Simulation summary

BaY2O4 (#227) by r²SCAN shifted to the HSE06 gap => onset of direct absorption at 10 per μm 5.70 eV, direct absorption at 589 nm 0.00 per μm, efficiency of an ideal solar cell 0.5 μm thick by direct absorption 0.0 %
NaPSe4 (Ama2) by r²SCAN+rVV10 shifted to the HSE06 gap => onset of direct absorption at 10 per μm 0.86 eV, efficiency of an ideal solar cell 0.5 μm thick by direct absorption 24.6 %
Ba2PtHfO6 (#225) by r²SCAN shifted to the HSE06 gap => onset of direct absorption at 10 per μm 4.53 eV, direct absorption at 589 nm 0.00 per μm, efficiency of an ideal solar cell 0.5 μm thick by direct absorption 0.7 %
K4PaNb3O12 (#229) by r²SCAN shifted to the HSE06 gap => onset of direct absorption at 10 per μm 4.30 eV, direct absorption at 589 nm 0.00 per μm, efficiency of an ideal solar cell 0.5 μm thick by direct absorption 0.5 %
Zn4Be3Si3O12S (P-43n) by r²SCAN shifted to the HSE06 gap => onset of direct absorption at 10 per μm 6.44 eV, direct absorption at 589 nm 0.00 per μm, efficiency of an ideal solar cell 0.5 μm thick by direct absorption 0.0 %
Cs2SrPbF6 (#225) by r²SCAN shifted to the HSE06 gap => onset of direct absorption at 10 per μm 6.42 eV, direct absorption at 589 nm 0.00 per μm, efficiency of an ideal solar cell 0.5 μm thick by direct absorption 0.0 %
Cs2LiCmCl6 (#225) by r²SCAN+rVV10 shifted to the HSE06 gap => onset of direct absorption at 10 per μm 6.46 eV, direct absorption at 589 nm 0.00 per μm, efficiency of an ideal solar cell 0.5 μm thick by direct absorption 0.0 %
Sr3Sc2Ge3O12 (#230) by r²SCAN shifted to the HSE06 gap => onset of direct absorption at 10 per μm 6.76 eV, direct absorption at 589 nm 0.00 per μm, efficiency of an ideal solar cell 0.5 μm thick by direct absorption 0.0 %
Na3RhH4 (#63) by r²SCAN shifted to the HSE06 gap => onset of direct absorption at 10 per μm 1.66 eV, efficiency of an ideal solar cell 0.5 μm thick by direct absorption 30.0 %
C32H36Br2N4 (P-1) by r²SCAN+rVV10 shifted to the HSE06 gap => onset of direct absorption at 10 per μm 1.71 eV, efficiency of an ideal solar cell 0.5 μm thick by direct absorption 26.4 %
ZnAl2S4 (Fd-3m) by r²SCAN shifted to the HSE06 gap => onset of direct absorption at 10 per μm 5.00 eV, direct absorption at 589 nm 0.00 per μm, efficiency of an ideal solar cell 0.5 μm thick by direct absorption 0.8 %
Cs2RbBiF6 (#225) by r²SCAN shifted to the HSE06 gap+SOC => onset of direct absorption at 10 per μm 5.35 eV, direct absorption at 589 nm 0.00 per μm, efficiency of an ideal solar cell 0.5 μm thick by direct absorption 0.0 %
Rb4U3NbO12 (#229) by r²SCAN+U shifted to the HSE06 gap => onset of direct absorption at 10 per μm 4.67 eV, direct absorption at 589 nm 0.00 per μm, efficiency of an ideal solar cell 0.5 μm thick by direct absorption 0.1 %
Fr2NaInCl6 (Fm-3m) by r²SCAN+rVV10 shifted to the HSE06 gap => onset of direct absorption at 10 per μm 5.73 eV, direct absorption at 589 nm 0.00 per μm, efficiency of an ideal solar cell 0.5 μm thick by direct absorption 0.0 %
double perovskite Ba2YbTaO6 by r²SCAN shifted to the HSE06 gap => onset of direct absorption at 10 per μm 5.10 eV, direct absorption at 589 nm 0.00 per μm, efficiency of an ideal solar cell 0.5 μm thick by direct absorption 0.0 %
Fr2TlGaF6 (Fm-3m) by r²SCAN shifted to the HSE06 gap+SOC => onset of direct absorption at 10 per μm 6.10 eV, direct absorption at 589 nm 0.00 per μm, efficiency of an ideal solar cell 0.5 μm thick by direct absorption 0.0 %
K4PaTa3O12 (#229) by r²SCAN shifted to the HSE06 gap => onset of direct absorption at 10 per μm 4.99 eV, direct absorption at 589 nm 0.00 per μm, efficiency of an ideal solar cell 0.5 μm thick by direct absorption 0.0 %
Ba2RhPaO6 (#225) by r²SCAN shifted to the HSE06 gap => onset of direct absorption at 10 per μm 4.61 eV, direct absorption at 589 nm 0.00 per μm, efficiency of an ideal solar cell 0.5 μm thick by direct absorption 0.1 %
CaCu3Sn4O12 (#204) by r²SCAN shifted to the HSE06 gap => onset of direct absorption at 10 per μm 4.27 eV, direct absorption at 589 nm 0.00 per μm, efficiency of an ideal solar cell 0.5 μm thick by direct absorption 0.7 %
Fr2NaYbF6 (#225) by r²SCAN shifted to the HSE06 gap => onset of direct absorption at 10 per μm 9.98 eV, direct absorption at 589 nm 0.00 per μm, efficiency of an ideal solar cell 0.5 μm thick by direct absorption 0.0 %
RbAg3Zn4F12 (#204) by r²SCAN shifted to the HSE06 gap => onset of direct absorption at 10 per μm 6.82 eV, direct absorption at 589 nm 0.00 per μm, efficiency of an ideal solar cell 0.5 μm thick by direct absorption 0.0 %
ordered Rb0.5Li0.5PuS2 (#63) by r²SCAN shifted to the HSE06 gap => onset of direct absorption at 10 per μm 1.94 eV, direct absorption at 589 nm 13 per μm
He (Fm-3m) by r²SCAN+rVV10 shifted to the HSE06 gap => onset of direct absorption at 10 per μm 18.73 eV, direct absorption at 589 nm 0.00 per μm, efficiency of an ideal solar cell 0.5 μm thick by direct absorption 0.0 %
Cs2B12Cl12 (#202) by r²SCAN+rVV10 shifted to the HSE06 gap => onset of direct absorption at 10 per μm 6.87 eV, direct absorption at 589 nm 0.00 per μm, efficiency of an ideal solar cell 0.5 μm thick by direct absorption 0.0 %